| Formula | Space group | Theory | Result |
|---|---|---|---|
| GdMo2SbO9 | C2/c | r2SCAN meta-GGA | unit cell volume (Z = 8) 1659 Å³ |
| Hf2ZrRu9C3 | P-3m1 | SevenNet-l3i5 (machine-learned potential) | unit cell volume (Z = 1) 205.5 Å³ |
| Heusler MnIr2Ga | - | MS-PBEl | unit cell volume (16 atoms) 218.3 Å³ |
| HfZrSi2Se2 | P4/nmm, No. 129 | r2SCAN meta-GGA | unit cell volume 223.4 Å³; number of formula units Z 2; volume per atom 18.62 Å³ |